Simulation summary

According to r²SCAN+rVV10, BaPdPtBi2 (P2_1/m, monoclinic) has a Bader partial charge averaged over Ba sites of 1.30 e, a Bader partial charge averaged over Pd sites of -0.68 e, a Bader partial charge averaged over Pt sites of -0.87 e and a Bader partial charge averaged over Bi sites of 0.13 e.
According to r²SCAN+rVV10, Zr3Ru4Bi (R-3m, rhombohedral) has a V/N of 17 Å³/atom.
At the HSE03 level, Pd2FeCo (Imm2) shows a magnetic moment per atom of 1.5 μB/atom.
At the DFT-r2SCAN level, LaSiF7 (P2_1/m, monoclinic) shows a valence-band Fröhlich constant of 19.2 and a mean longitudinal optical phonon energy of 40 meV.
According to DFT-r2SCAN, Sr2TaN3 (Cmc2_1, orthorhombic) has an elastic tensor component C44 of 54.9 GPa, an elastic tensor component C55 of 47.2 GPa and an elastic tensor component C66 of 19.3 GPa.
At the DFT-r2SCAN level, NaNdS2 (R-3m, rhombohedral) shows a mean onsite force constant of the sodium atoms of 28 N/m, a mean onsite force constant of the neodymium atoms of 134 N/m and a mean onsite force constant of the sulfur atoms of 90 N/m.
At the DFT-HSE06 level, LaCoF5 (C2/c, monoclinic) shows a magnitude of the largest Co magnetic moment within atomic spheres of 2.63 μB.
At the r²SCAN+rVV10 level, La6SeBr8 (R-3, rhombohedral) shows a reflectance at 450 nm of 35 %, a reflectance at 550 nm of 45 %, a reflectance at 633 nm of 39 % and a reflectance at 650 nm of 37 %.
According to r²SCAN+rVV10, LiGaBr4 (P2_1/c, monoclinic) has an elastic tensor component C44 of 8.7 GPa, an elastic tensor component C55 of 10.0 GPa, an elastic tensor component C66 of 7.0 GPa, an elastic tensor component C15 of 2.6 GPa, an elastic tensor component C25 of -1.0 GPa and an elastic tensor component C35 of 0.6 GPa.
According to DFT-r2SCAN, La3NS3 (Pnma) (at 300 K) has a phonon frequency at which cumulative κ_lat reaches 50% of the total of 49 cm-1 and a phonon frequency at which cumulative κ_lat reaches 90% of the total of 132 cm-1.
At the r²SCAN shifted to the HSE06 gap level, Zn2SiS4 (I-42m, tetragonal) shows a photon energy hν at the 1 per micron onset of direct absorption of 4.39 eV, a calculated absorption threshold measured from the band-gap energy of 0.28 eV, a photon energy hν at the 10 per micron onset of direct absorption of 4.92 eV, an optical absorption coefficient for vertical transitions at a wavelength of 589 nm of 0.00 per μm and a η_max of an ideal 0.5 μm thick solar cell (direct transitions only) of 0.0 %.
At the HSE06 + SOC level, electrons in Cu2ZnSnS4 (I-4) shows a (S²σ/τ)_max at T = 300 K subject to abs(S) ≥ 100 μV/K of 1.6 ×10¹⁰ W/(m K² s), a (S²σ/τ)_max at T = 600 K subject to abs(S) ≥ 100 μV/K of 4.6 ×10¹⁰ W/(m K² s) and a (S²σ/τ)_max at T = 900 K subject to abs(S) ≥ 100 μV/K of 20 ×10¹⁰ W/(m K² s).